Mg2Ge2As3P in C2, (110) surface, ending in half a plane of As over Mg, from the bulk band edges
functional: r²SCAN
surface electron affinity: 3.37 eV

orthorhombic LaFeO3 in Pnma, (100) surface, ending in 2 O over La, from the bulk band edges
functional: r2SCAN+U
surface electron affinity: 3.19 eV

B1 NaH, (210) slab, NaH-terminated, with NaH beneath, from the bulk band edges
functional: HSE06
surface electron affinity: 0.18 eV

cubic LaY$_3$O$_6$ in Ia$\bar{3}$, (110) slab, YO-terminated, with O and Y$_2$O$_2$ beneath, from the bulk band edges
functional: HSE06
surface electron affinity: 0.27 eV

ilmenite CoMnO$_3$, (01$\bar{1}$2) slab, O-terminated, with O and Co beneath, from the bulk band edges
functional: HSE06
surface electron affinity: 4.18 eV

orthorhombic Ga$_2$S$_3$ in Imm2, (110) slab, S-terminated, with Ga beneath, from the bulk band edges
functional: r²SCAN
surface electron affinity: 4.36 eV

tetragonal Ag$_2$AlBS$_4$ in I$\bar{4}$, (101) slab, S-terminated, with B beneath, from the bulk band edges
functional: HSE06
surface electron affinity: 3.50 eV

trigonal Cd$_2$HgSe$_2$Te in P3m1, (11$\bar{2}$0) slab, film 8.8 angstroms in thickness
functional: vdW-DF3-opt1
surface electron affinity: 4.54 eV